{"formula": "Zr2P3S", "sg": "#99", "xc": "r²SCAN", "bulk modulus B [GPa]": 132}
{"formula": "Pb2Ti3O8", "sg": "#55", "xc": "r²SCAN", "formation energy [eV atom⁻¹]": -2.67}
{"formula": "orthorhombic strontium tin oxide", "sg": "#62", "xc": "r²SCAN", "elastic modulus c44 [GPa]": 89.2, "elastic modulus c55 [GPa]": 81.1, "elastic modulus c66 [GPa]": 95.9}
{"formula": "Ba3TeSe2", "sg": "#71", "xc": "HSE", "calculated band-gap energy [eV]": 2.49}
{"formula": "Cu2SnSe2S", "sg": "#9", "xc": "the study of doping limits (r2SCAN, against HSE06's band edges)", "p-type Fermi-level pinning energy above the valence-band maximum [eV]": -0.41, "n-type doping limit (E_CBM − E_F) [eV]": -0.351}
{"formula": "Bi2Fe2O7", "sg": "#227", "xc": "HSE", "highest Fe on-site moment magnitude within atom-centered spheres [Bohr magnetons]": 3.65}
{"formula": "Heusler ScCu2Ga (100) surface", "case": "terminated by a half layer of Cu over ScGa", "xc": "r²SCAN", "isotropic surface stress f (tensile positive) [N/m]": 1.4}
{"formula": "Cs2MoBr4Cl2", "sg": "#12", "xc": "HSE", "calculated E_g^dir [eV]": 1.37}
{"formula": "V4C2AsS", "sg": "#187", "xc": "r²SCAN", "avg. Bader charge (V) [e]": 1.40, "avg. Bader charge (C) [e]": -1.76, "avg. Bader charge (As) [e]": -0.92, "avg. Bader charge (S) [e]": -1.15}
{"formula": "SrMg3SnN4", "sg": "#8", "xc": "GGA-PBEsol", "average electron effective mass [m_e]": 0.17}
{"formula": "Sn3Ge2Si7", "sg": "Cm", "case": "+2.4% uniaxial strain along [001]", "xc": "PET-OMat-S (machine-learned potential)", "E_strain [meV per atom]": 3.108, "σ (uniaxial, tension positive) [GPa]": 1.794}
{"formula": "Ag2HgSnTe3S", "sg": "Cm", "case": "La on Hg's site, in the growth that favours it most", "xc": "r2SCAN+rVV10 with HSE06 band edges", "defect formation enthalpy with the Fermi energy at midgap [eV]": 1.99}
{"formula": "KCdCo2Br8", "sg": "#1", "xc": "HSE", "highest Co on-site moment magnitude within atom-centered spheres [Bohr magnetons]": 2.60, "highest Br on-site moment magnitude within atom-centered spheres [Bohr magnetons]": 0.16}
{"formula": "KMnPaO5", "sg": "#15", "xc": "HSE", "highest Mn on-site moment magnitude within atom-centered spheres [Bohr magnetons]": 2.42}
{"formula": "ordered Sn0.4Si0.2Ge0.4", "sg": "#160", "xc": "r2SCAN+SOC", "D(E) averaged from about 0.2 eV below to about 0.2 eV above E_F [states/eV per atom]": 0.071}
{"formula": "C8H16N4O2", "sg": "P21/c", "xc": "r2SCAN+rVV10", "⟨V_Bader⟩(C) [Å3]": 6.8, "⟨V_Bader⟩(H) [Å3]": 5.8, "⟨V_Bader⟩(O) [Å3]": 13.5, "⟨V_Bader⟩(N) [Å3]": 11.1}